- Al3BAs4 (R3m, #160): r2SCAN meta-GGA unit-cell volume (hexagonal axes) 496.3 Å³, number of formula units Z 3
- LuInGa2O6 (P-1, #2): r2SCAN meta-GGA cell volume V 253.0 Å³, number of atoms in the cell 20
- KZn(CO3)F (P-6c2): r2SCAN meta-GGA conventional cell volume 181.4 Å³, number of atoms in the cell 14
- BaRu2Ge2 (Fddd): r2SCAN meta-GGA conventional cell volume 865.2 Å³, number of atoms in the cell 40